Simulation summary

Al$_{2}$La$_{3}$O$_{9}$Ti (P4/mmm, no. 123)
functional: DFT-PBEsol
conventional cell volume: 167.5 Å³
number of atoms in the cell: 15

BaSr3Ca4Bi4S2 (Amm2)
functional: DFT-r2SCAN
volume of the conventional unit cell: 972.5 Å³
number of atoms in the cell: 28
volume per atom: 34.73 Å³

Cd$_{2}$Hg$_{5}$S$_{7}$ (R3m, no. 160)
functional: Stillinger-Weber (force field)
unit cell volume (hexagonal axes, 42 atoms): 1052 Å³

Au2HgSnTe4 (I-42m)
functional: DFT-PBEsol
unit cell volume: 520.7 Å³
number of atoms in the cell: 16

Cd$_{2}$STe (P3m1, no. 156)
functional: DFT-PBE
unit cell volume (4 atoms): 124.3 Å³

FeNi$_{2}$S$_{4}$ (Fd-3m, no. 227)
functional: DFT-r2SCAN
cell volume: 895.4 Å³
number of formula units Z: 8

Be$_{2}$STe (I-42d, no. 122)
functional: DFT-r2SCAN
volume of the unit cell: 291.0 Å³
number of atoms in the cell: 16
volume per atom: 18.19 Å³

B$_{2}$MoV (Amm2, no. 38)
functional: SevenNet-0 (machine-learned potential)
cell volume (Z = 2): 78.42 Å³

LaCo2Ge2 (I4/mmm)
functional: PET-OMat-S (machine-learned potential)
volume of the unit cell: 173.0 Å³
number of formula units Z: 2

HfTiMo2Si4 (Pm)
functional: DFT-PBE
unit cell volume: 121.7 Å³
number of formula units Z: 1

B$_{4}$Ni (R-3m, no. 166)
functional: DFT-r2SCAN
cell volume V (hexagonal axes, 15 atoms): 109.1 Å³

CuSe$_{3}$Te$_{4}$Y$_{8}$ (R-3m, no. 166)
functional: r2SCAN+rVV10
volume of the unit cell (hexagonal axes, Z = 3): 1268 Å³
volume per atom: 26.42 Å³